Simulation summary

Calculations on La$_6$Sb$_5$Se (C2/m) with r2SCAN+rVV10 yield a resistivity times mean free path along worst axis of 47.3 ×10⁻¹⁶ Ω m². Calculations on the $\mathrm{Al_{i}}$ defect in t-aluminium fluoride (defect formation energy minimized over growth conditions) with r2SCAN with HSE06 band edges yield a formation energy with Fermi level at valence band top (charge +3) of -13.05 eV, a formation energy with Fermi level at valence band top (charge +2) of -7.85 eV, a formation energy with Fermi level at valence band top (charge +1) of -2.43 eV, a formation energy with Fermi level at valence band top (charge 0) of 5.56 eV and a formation energy with Fermi level at valence band top (charge -1) of 14.04 eV. Calculations on the $\mathrm{v_{O}}$ defect in perovskite calcium titanate (Pnma) (Wyck. 4c, x/a = 0.48, y/b = 0.25, z/c = 0.58) with HSE (remark: further charges may be stable; By its imaginary polar vibration the perfect crystal would distort at 0 K, and these numbers are for the undistorted form) yield a transition level above valence band (+2/+1) of 3.92 eV, a transition level below conduction band (+2/+1) of 0.00 eV, a transition level above valence band (+1/0) of 3.92 eV and a transition level below conduction band (+1/0) of 0.00 eV. With r2SCAN+rVV10, we obtain for NaAgRuBr6 (P-31c) a mean Bader basin volume (Na) of 8.9 Å³, a mean Bader basin volume (Ag) of 19.9 Å³, a mean Bader basin volume (Ru) of 14.3 Å³ and a mean Bader basin volume (Br) of 32.8 Å³. Calculations on Ca2HgTe4O10Cl2 (P-1) with r²SCAN yield an energy above hull of 26 meV/atom, a cohesive energy of 3.93 eV/atom, a density of 4.96 g/cm³ and a formation energy with spin-orbit coupling of -1.566 eV/atom. Calculations on La$_3$EuZr$_4$O$_{14}$ (R$\bar{3}$m) with r²SCAN yield a net magnetic moment of 0.27 μB per atom. Calculations on holes in GaAlP2 (I-42d) with HSE06 with spin–orbit coupling yield a Seebeck coefficient at 600 K (doping 1e+18 per cm³) of 650 μV/K, a Seebeck coefficient at 600 K (doping 1e+19 per cm³) of 453 μV/K, a Seebeck coefficient at 600 K (doping 1e+20 per cm³) of 260 μV/K and a Seebeck coefficient at 600 K (doping 1e+21 per cm³) of 96 μV/K. Calculations on Ca$_6$PdIn$_5$ (Immm) with r²SCAN yield a plasma frequency of 5.02 eV, a rms Fermi velocity of 7.22 ×10⁵ m/s, a resistivity times mean free path of 14.9 ×10⁻¹⁶ Ω m², a lowest plasma frequency of 4.88 eV, a highest plasma frequency of 5.11 eV and a resistivity times mean free path along best axis of 14.2 ×10⁻¹⁶ Ω m².